NiFeB2 (Pmn21)
functional: PET-OMat-S (machine-learned potential)
unit-cell volume: 63.44 Å³
number of formula units Z: 2

C18H14N2O3S (P-1)
functional: r2SCAN+rVV10
unit cell volume (Z = 2): 707.6 Å³

ZnTe (P63mc)
functional: Stillinger-Weber (force field)
volume of the unit cell: 567.8 Å³
number of formula units Z: 10
volume per atom: 28.39 Å³

Zn4FeZr5 (P4/mmm)
functional: PET-OMat-S (machine-learned potential)
unit cell volume: 181.2 Å³
number of formula units Z: 1

Al3Ti (Imm2)
functional: SevenNet-l3i5 (machine-learned potential)
unit cell volume: 130.2 Å³
number of atoms in the cell: 8

CaBaSb4 (Pm)
functional: r2SCAN+rVV10
cell volume V (6 atoms): 193.0 Å³
volume per atom: 32.17 Å³

NiMoSi2 (Cm)
functional: MACE-MPA-0 (machine-learned potential)
unit cell volume (8 atoms): 102.5 Å³

Heusler Co2MnSb (Fm-3m)
functional: DFT (PBE)
volume of the conventional unit cell (Z = 4): 217.9 Å³
volume per atom: 13.62 Å³